First-principles data

compound  symmetry  case  theory  remark  result
BaBiBO4  P21/m  -  r2SCAN  -  shortest B–O bond length 1.48 Å; shortest Bi–O bond length 2.14 Å; shortest Ba–O bond length 2.68 Å
SnIr2TeS2  No. 4  -  HSE06  -  calculated Eg 0.28 eV
NbNiCuAl  F-43m  -  r2SCAN  -  L* 76; redness (a*) 0.00; b* value 4; chroma in the CIE L*a*b* colour space 4
Ti3Ni4Bi2Sb2  I-42m  -  HSE06+SOC  -  intrinsic S at 600 K -10 uV/K; intrinsic S at 900 K -50 uV/K
C5H9NO  No. 14  -  r2SCAN+rVV10  -  shortest C–H bond length 1.09 Å; shortest C–O bond length 1.23 Å; shortest C–N bond length 1.35 Å
Ba-Sn compound BaSn  No. 63  -  r2SCAN  -  √⟨u_a²⟩ of Ba at 298 K 0.111 Å; rms displacement of Ba along the b axis at 298 K 0.119 Å; u_rms of Ba along c at 298 K 0.115 Å; √⟨u_a²⟩ of Sn at 298 K 0.119 Å; rms displacement of Sn along the b axis at 298 K 0.115 Å; u_rms of Sn along c at 298 K 0.106 Å
yttrium iron aluminum sulfide (Y3FeAlS7)  No. 173  -  r2SCAN and HSE06  -  largest ωLO among the polar modes 501 1/cm
Ag2AlGaSTe3  No. 1  -  PBEsol  -  vt (polycrystal) 1.815 km/s; Debye temperature from elastic wave velocities 201.6 K
LiMg2Al2PTe4  No. 20  -  evGW0  -  calculated Eg 2.19 eV
Ga2Al2As2O9  No. 55  As on the Ga site  r2SCAN with HSE06 band edges  further charges may be stable  transition level ε(0/2+) measured from the VBM 1.95 eV; transition level ε(0/2+) measured down from the CBM 3.05 eV; transition level ε(-/0) measured from the VBM 4.09 eV; transition level ε(-/0) measured down from the CBM 0.91 eV; transition level ε(4-/-) measured from the VBM 4.33 eV; transition level ε(4-/-) measured down from the CBM 0.67 eV
BaAs2InS4  No. 23  -  HSE06  -  atomic volume 24.4 Å3/atom
K2PdBr4F2  No. 12  -  r2SCAN+rVV10  -  mean K Bader volume 20.8 Å³; mean Pd Bader volume 12.8 Å³; mean Br Bader volume 34.5 Å³; mean F Bader volume 17.0 Å³
LiIO4  No. 14  -  r2SCAN  -  ΔE_hull 151 meV/atom; atomization energy per atom 3.05 eV per atom; D_calc 3.80 g/cc; ΔHf (incl. SOC) -0.674 eV per atom
Ti-Cu-Ga compound TiCuGa2  No. 123  -  r2SCAN  -  bare plasma frequency ωpl 4.82 eV; root mean square (RMS) electron velocity on the Fermi surface 5.74 ×10⁵ m/s; ρ0 × λ 13.4 ×10⁻¹⁶ Ω m²; smallest intraband plasma frequency 4.54 eV; plasma frequency along the direction where it is highest 5.32 eV; ρλ along the most favorable axis 10.4 ×10⁻¹⁶ Ω m²
film of fcc Pt(110) on orthorhombic LaGaO3(100), coincidence cell 2  -  -  r2SCAN+rVV10  -  shortest film–substrate distance 1.98 Å; interface dipole potential 0.404 eV
Sr4Pt  Cmce  -  r2SCAN+rVV10  -  exfoliation energy normalised by in-plane area 49.1 meV/Å^2; E_exf per atom 295 meV/atom; monolayer density of states at the Fermi level 0.89 per eV per atom; Φ_monolayer 2.62 eV; geometric thickness of one layer (without vdW radii) 4.83 Å